Calculated properties

- MoW3N4 (Amm2): PET-OMAD-S (machine-learned potential) cell volume V 160.8 Å³, number of formula units Z 2
- MgZn3S2Se2 (C2): DFT (PBEsol) cell volume V 345.2 Å³, number of formula units Z 2
- CsYLuF$_7$ (Amm2): SOGGA cell volume V (20 atoms) 341.2 Å³
- TiGe3O8 (Immm): SevenNet-l3i5 (machine-learned potential) cell volume V (24 atoms) 239.9 Å³, volume per atom 9.994 Å³
- ZrW$_2$S$_6$ (C2/m): rVV10 cell volume V (Z = 2) 366.4 Å³
- AgAl$_4$ (I4/m): DFT (PBEsol) cell volume V 163.7 Å³, number of atoms in the cell 10, volume per atom 16.37 Å³
- SrZrNi$_{10}$ (P6/mmm): PET-OMat-S (machine-learned potential) cell volume V 161.6 Å³, number of formula units Z 1, volume per atom 13.47 Å³
- Pb$_2$Sn$_2$Se$_2$TeS (Pmm2): PET-OMat-S (machine-learned potential) cell volume V 238.5 Å³, number of formula units Z 1, volume per atom 29.82 Å³
- Sc$_2$Bi$_2$Sb$_2$S$_9$ (Cm): rev-vdW-DF2 cell volume V (Z = 2) 720.5 Å³
- Y$_2$Ga$_4$Al$_3$ (Cmce): r2SCAN meta-GGA cell volume V (36 atoms) 682.9 Å³, volume per atom 18.97 Å³
- LaGaAl (I4$_1$md): r2SCAN meta-GGA cell volume V (Z = 4) 294.4 Å³
- SnGeSi$_2$O$_8$ (Cmmm): SCAN cell volume V 220.7 Å³, number of atoms in the cell 24
- Hf3MoRu2 (P4/mmm): r2SCAN meta-GGA cell volume V (6 atoms) 103.7 Å³, volume per atom 17.28 Å³
- Ag$_3$Al (Pmmn): EAM (force field) cell volume V 136.6 Å³, number of formula units Z 2
- TaNbAl (I4mm): r2SCAN meta-GGA cell volume V (6 atoms) 104.2 Å³
- ZrSi (Cmmm): DFT (PBEsol) cell volume V (Z = 2) 69.85 Å³
- MgCd$_2$ZnTe$_4$ (P$\bar{4}$2m): DFT-LDA cell volume V 247.3 Å³, number of formula units Z 1
- Tl2PbCl6 (P-3m1): r2SCAN+rVV10 (remark: doubtful: it relaxed to a cell whose proportions differ from the given one's by over 8%) cell volume V 246.8 Å³, number of formula units Z 1, volume per atom 27.43 Å³
- MgAl (Pmmm): DFT (PBEsol) cell volume V 37.79 Å³, number of formula units Z 1, volume per atom 18.89 Å³
- Pb$_2$Zn$_2$S$_3$Te (R3m): DFT (PBEsol) cell volume V (hexagonal axes) 642.1 Å³, number of atoms in the cell 24, volume per atom 26.76 Å³
- Na$_2$ScAsS$_4$ (P2/m): r2SCAN meta-GGA cell volume V (8 atoms) 160.9 Å³
- Co$_4$GaSn$_3$ (Pmmm): r2SCAN+rVV10 cell volume V 113.8 Å³, number of formula units Z 1
- Ag4TeSe5 (I4/m): r2SCAN+rVV10 cell volume V 429.2 Å³, number of atoms in the cell 20
- In$_2$ScBN$_4$ (Cm): MACE-MPA-0 (machine-learned potential) cell volume V 205.0 Å³, number of formula units Z 2